DFT results

compound  space group  case  theory  remark  result
monoclinic gallium oxide  -  Al–Si complex (Al_Ga–Si_Ga)  HSE  -  total magnetization for charge state q = +1 0 μ_B
4H-silicon carbide  P63mc  F–P complex (F_C–P_C)  HSE  -  total magnetization for charge state q = +2 0 μ_B; total magnetization for charge state q = +1 1 μ_B; total magnetization for charge state q = 0 0 μ_B
monoclinic zirconia  P21/c  Sr–Sr complex (Sr_Zr–Sr_Zr)  HSE  the host may rearrange around Sr_Zr–Sr_Zr(0)  total magnetization for charge state q = 0 0 μ_B